Calculated properties

With DFT (r2SCAN), we obtain for Ca5Pt3 (I4/mcm, tetragonal) an Im ε_inter at ħω = 3 eV of 5.8 and an Im ε_inter at ħω = 5 eV of 5.8.

With r²SCAN+U+rVV10 shifted to the HSE06 gap, we obtain for V6O5F19 (P1, triclinic) a refractive index in the long-wavelength limit of 1.84, a clamped-ion dielectric permittivity ε(∞) of 3.40, a n(589 nm) of 1.89, a birefringence in the long-wavelength limit of 0.084, a Δn at 589 nm of 0.093 and a reciprocal dispersive power of 27.

Calculations on Y6N5 (C2/m) with DFT (r2SCAN) yield a Fermi-level DOS projected onto Y 4d orbitals (per eV per Y atom) of 0.31 and a Fermi-level DOS projected onto N 2p orbitals (per eV per N atom) of 0.031.

With r²SCAN+rVV10 with HSE06 band edges, we obtain for a Se vacancy in ZnIn2Te3Se (P1, triclinic) (remark: further charges may be stable) a zero-phonon energy for electron capture at a centre of charge +2 of 1.11 eV, a Franck–Condon shift for electron capture at charge +2 of 0.84 eV, a mean phonon energy ħω for electron capture at q = +2 of 7 meV, a lower-bound estimate of the Huang–Rhys parameter S for electron trapping in charge state +2 of 112.7 and a classical ΔEb for nonradiative electron capture at charge +2 of 0.02 eV.

With r²SCAN+U, we obtain for CrVO3 (C2, monoclinic) a convex hull distance ΔE_hull of 7 meV atom⁻¹ and a crystallographic density Dx of 5.05 g/cm3.

With DFT (r2SCAN), we obtain for Na4Tl3CoO8 (R-3m, rhombohedral) a basal-plane hole effective mass of 5.9 mₑ.

With r²SCAN+rVV10, we obtain for Cu2HgRuSe4 (P2_1/c, monoclinic) a crystallographic density Dx of 7.83 g/cm3, a ΔE vs. competing phases of 177 meV atom⁻¹ and an atomization energy per atom of 3.46 eV/atom.

Calculations on K3SiH3S2 (I4cm, tetragonal) with HSEsol yield a calculated minimum direct band gap of 4.34 eV, a crystallographic density Dx of 1.77 g/cm3 and a ΔE vs. competing phases of 58 meV atom⁻¹.